Computed values

We ran r2SCAN on V5Mo7 [C2/m] and found that its plasma frequency is 6.59 eV, its root-mean-square Fermi velocity is 6.59 ×10⁵ m/s, its product of resistivity and mean free path is 7.91 ×10⁻¹⁶ Ω m², its lowest free-carrier plasma energy is 6.24 eV, its Drude plasma energy (maximum over directions) is 7.07 eV and its figure of merit ρλ along the optimal transport axis is 6.89 ×10⁻¹⁶ Ω m².
We ran r2SCAN on Zr10Bi3Sb3 [P-62m] and found that its plasma frequency is 2.18 eV, its root-mean-square Fermi velocity is 2.32 ×10⁵ m/s, its product of resistivity and mean free path is 27.6 ×10⁻¹⁶ Ω m², its lowest free-carrier plasma energy is 1.13 eV, its Drude plasma energy (maximum over directions) is 3.42 eV and its figure of merit ρλ along the optimal transport axis is 12.5 ×10⁻¹⁶ Ω m².
When Y5Se7 [C2/m] is calculated with r2SCAN+rVV10, the plasma frequency is 2.04 eV, the root-mean-square Fermi velocity is 5.65 ×10⁵ m/s, the product of resistivity and mean free path is 68.7 ×10⁻¹⁶ Ω m², the lowest free-carrier plasma energy is 0.92 eV, the Drude plasma energy (maximum over directions) is 3.09 eV and the figure of merit ρλ along the optimal transport axis is 30.7 ×10⁻¹⁶ Ω m².
When ordered AuGa0.5Al1.5 [P-4m2] is calculated with r2SCAN, the plasma frequency is 7.54 eV, the root-mean-square Fermi velocity is 11.8 ×10⁵ m/s, the product of resistivity and mean free path is 10.8 ×10⁻¹⁶ Ω m², the lowest free-carrier plasma energy is 7.22 eV, the Drude plasma energy (maximum over directions) is 7.70 eV and the figure of merit ρλ along the optimal transport axis is 10.3 ×10⁻¹⁶ Ω m².
When La8Co4Au [C2/m] is calculated with r2SCAN, the plasma frequency is 2.14 eV, the root-mean-square Fermi velocity is 2.63 ×10⁵ m/s, the product of resistivity and mean free path is 30.0 ×10⁻¹⁶ Ω m², the lowest free-carrier plasma energy is 1.85 eV, the Drude plasma energy (maximum over directions) is 2.61 eV and the figure of merit ρλ along the optimal transport axis is 20.6 ×10⁻¹⁶ Ω m².
We ran r2SCAN on CuZn5 [Pmma] and found that its plasma frequency is 7.93 eV, its root-mean-square Fermi velocity is 13.5 ×10⁵ m/s, its product of resistivity and mean free path is 11.0 ×10⁻¹⁶ Ω m², its lowest free-carrier plasma energy is 7.73 eV, its Drude plasma energy (maximum over directions) is 8.05 eV and its figure of merit ρλ along the optimal transport axis is 10.6 ×10⁻¹⁶ Ω m².
We ran r2SCAN on Ni9Zn2Sn [P4/mmm] and found that its plasma frequency is 3.91 eV, its root-mean-square Fermi velocity is 3.19 ×10⁵ m/s, its product of resistivity and mean free path is 12.7 ×10⁻¹⁶ Ω m², its lowest free-carrier plasma energy is 3.36 eV, its Drude plasma energy (maximum over directions) is 4.16 eV and its figure of merit ρλ along the optimal transport axis is 11.0 ×10⁻¹⁶ Ω m².
We ran r2SCAN on Ce2Zn6Ge3 [P-62m] and found that its plasma frequency is 1.48 eV, its root-mean-square Fermi velocity is 3.25 ×10⁵ m/s, its product of resistivity and mean free path is 75.6 ×10⁻¹⁶ Ω m², its lowest free-carrier plasma energy is 1.43 eV, its Drude plasma energy (maximum over directions) is 1.58 eV and its figure of merit ρλ along the optimal transport axis is 64.4 ×10⁻¹⁶ Ω m².
We ran r2SCAN on MnPd2Zn [I4/mmm] and found that its plasma frequency is 3.55 eV, its root-mean-square Fermi velocity is 6.70 ×10⁵ m/s, its product of resistivity and mean free path is 27.4 ×10⁻¹⁶ Ω m², its lowest free-carrier plasma energy is 3.45 eV, its Drude plasma energy (maximum over directions) is 3.73 eV and its figure of merit ρλ along the optimal transport axis is 25.4 ×10⁻¹⁶ Ω m².
We ran r2SCAN on CaLa3Ni14 [R3m] and found that its plasma frequency is 2.37 eV, its root-mean-square Fermi velocity is 2.08 ×10⁵ m/s, its product of resistivity and mean free path is 20.7 ×10⁻¹⁶ Ω m², its lowest free-carrier plasma energy is 1.98 eV, its Drude plasma energy (maximum over directions) is 2.54 eV and its figure of merit ρλ along the optimal transport axis is 18.1 ×10⁻¹⁶ Ω m².
We ran r2SCAN on Zr2Fe3Sn [P63/mmc] and found that its plasma frequency is 2.70 eV, its root-mean-square Fermi velocity is 3.05 ×10⁵ m/s, its product of resistivity and mean free path is 22.4 ×10⁻¹⁶ Ω m², its lowest free-carrier plasma energy is 2.48 eV, its Drude plasma energy (maximum over directions) is 3.08 eV and its figure of merit ρλ along the optimal transport axis is 20.3 ×10⁻¹⁶ Ω m².
When Mg3AuGa3 [C2/m] is calculated with r2SCAN, the plasma frequency is 5.31 eV, the root-mean-square Fermi velocity is 8.63 ×10⁵ m/s, the product of resistivity and mean free path is 16.4 ×10⁻¹⁶ Ω m², the lowest free-carrier plasma energy is 3.95 eV, the Drude plasma energy (maximum over directions) is 7.02 eV and the figure of merit ρλ along the optimal transport axis is 10.4 ×10⁻¹⁶ Ω m².